| Compound | Symmetry | Functional | Result |
|---|---|---|---|
| MoNb4Se10 | R3m, No. 160 | r2SCAN+rVV10 | formation enthalpy -0.95 eV per atom |
| CuNbNi | Imm2, No. 44 | r2SCAN | formation enthalpy -0.08 eV per atom |
| Ca2GeSi | P21/m | r2SCAN | formation enthalpy -0.68 eV per atom |
| AlCr3Ni12 | P4/mmm, No. 123 | r2SCAN | magnetic polarization J 0.38 T; spin polarization of the density of states at the Fermi level 86 % |
| Mo2S2Se4Ta | R3m, No. 160 | r2SCAN+rVV10 | magnetic polarization J 0.037 T; spin polarization of the density of states at the Fermi level -46 % |
| Ta(110)/Sr-terminated SrZrO3(101) (orthorhombic perovskite structure) | - | r2SCAN+rVV10 | interlayer distance at the interface 2.42 Å |
| TmCoGa3 | Pnma | r2SCAN | mean atomic volume 16.6 Å^3/atom |
| LaN7Si4Sr | P6_3mc, No. 186 | HSE06 | computed band gap 3.66 eV |